DFT results

Se2 Si1 [P21/c], Si(Se) center, 4e (0.49, 0.19, 0.73) by r2SCAN+rVV10 with HSE06 band edges -> ZPL (h⁺ capture at q = -1) 2.07 eV, relaxation energy for hole capture in charge state -1 0.59 eV, average phonon energy ⟨ħω⟩ for hole trapping at a defect of charge -1 25 meV, classical nonradiative hole-trapping barrier (defect charge -1 before capture) 0.92 eV, PL peak position for radiative hole capture by the -1 charge state 1.48 eV, 300 K emission peak width (FWHM) for capture of a VBM hole by the -1 charge state 0.43 eV
Cu1 F1 O3 Ta1 [P-1], absolute temperature 600 K by r²SCAN -> median mean free path of heat-carrying phonons 17 nm, median group velocity vg of the heat carriers 2.7 km s⁻¹, κ-weighted median phonon relaxation time 5.4 ps
Ba1 Np1 S3 [Pnma] by r2SCAN+rVV10 -> net magnetization 0.25 T
As8 Cr1 Ga31 Sb24 [Cm] by r2SCAN+rVV10 (remark: the magnetic order is undecided) -> magnetization M 0.00 μ_B/atom
Ca5 Ga6 O14 [Cmc21], conduction electrons by r2SCAN with spin–orbit coupling -> Seebeck coefficient (1e+18 cm⁻³ doping, 900 K) -519 μV/K, Seebeck coefficient (1e+19 cm⁻³ doping, 900 K) -323 μV/K, Seebeck coefficient (1e+20 cm⁻³ doping, 900 K) -144 μV/K
glassy Al2O3-doped SiO2 (11.7 mol% Al2O3) by r2SCAN+rVV10 (remark: a learned potential made the glass) -> cv (harmonic, 100 K) 0.262 J/g·K, cv (harmonic, 150 K) 0.415 J/g·K, cv (harmonic, 200 K) 0.545 J/g·K, cv (harmonic, 250 K) 0.654 J/g·K, cv (harmonic, 300 K) 0.745 J/g·K, cv (harmonic, 400 K) 0.884 J/g·K
O3 Sr2 Zn1 [C2/c] by r²SCAN -> energy above the convex hull 10 meV atom⁻¹, E_coh 4.79 eV/atom, theoretical density 5.30 g/cm³
Sn5 Te7 [P-3m1] by r2SCAN+rVV10 -> Poisson's ratio σ 0.40, theoretical density 6.49 g/cm³, K 32.4 GPa
K2NaAsCl6 [R-3] by r2SCAN+rVV10 shifted to the HSE06 gap -> threshold energy for direct absorption of 1 per micrometer 4.23 eV, calculated excess of the optical onset over the energy gap 0.05 eV, threshold energy for direct absorption of 10 per micrometer 4.39 eV, α_direct at λ = 589 nm 0.00 per μm, theoretical maximum power conversion efficiency of a 0.5 μm thick solar cell from direct absorption 0.0 %
As1 Cu1 P1 Sr2 [Pmmn] by r2SCAN+rVV10 -> unscreened Drude plasma energy 2.59 eV, lowest bare plasma energy over all polarisations 0.86 eV, lowest plasmon frequency 1.65 eV, photon-energy span of the clear window above the plasmon 0.00 eV, solar absorptance of an opaque sample 65 %, luminous transmittance of a 10 nm thick film 58 %
As1 Au1 Ca1 [P63mc] by PET-OMAD-S (machine-learned potential) -> cell volume per atom 21.8 Å³/atom
Ag5CuBr8 [I-4] by r2SCAN+U+rVV10 -> net magnetization 0.041 T, spin polarization at the Fermi level -23 %